DFT results

Compound & Symmetry & Method & Remark & Total magnetic moment [μB per formula unit] \\
\hline
rokühnite (H4FeO2Cl2) & - & rSCAN & doubtful: it relaxed to a cell whose proportions differ from the given one's by over 8%; other calculations of this phase find no net moment & 4.00 \\
CrTaO2S2 & Cmmm & LAK & another spin order may be lower & 2.85 \\
RuRe5B2 & Cm, no. 8 & r2SCAN & - & 0.00 \\
Ti2Nb3N5 & P-6m2 & HSE06 & another spin order may be lower & 1.97 \\
MnCs2I4 & P2_1/m, no. 11 & r2SCAN+U+rVV10 & - & 0.00 \\
U2LuO6 & Immm, no. 71 & r2SCAN & - & 3.00 \\
IrScH6 & R-3m, no. 166 & r2SCAN & - & 0.00 \\
ScAuMgSiS4 & P3m1, no. 156 & r2SCAN+rVV10 & - & 0.00 \\
MnCu4ZnAl2 & P4/mmm & PBEsol & another spin order may be lower & 3.16 \\
InCo2Hf & Immm, no. 71 & r2SCAN & another spin order may be lower & 1.16 \\
Rb3LiMn2Cl8 & P-3m1 & r2SCAN+U+rVV10 & - & 0.00 \\
Nb2VTiO8 & Immm, no. 71 & HSE06 & another spin order may be lower & 2.88 \\
MnFe5Ge2 & I4/mmm & r2SCAN & - & 14.92 \\
CrH2 & I4/mmm & PBEsol & - & 0.00 \\
Sb2TeS5 & Cmcm, no. 63 & r2SCAN+D4 & - & 0.00 \\
Mo2Hg2O7 & P-1, no. 2 & HSE06 & - & 0.00 \\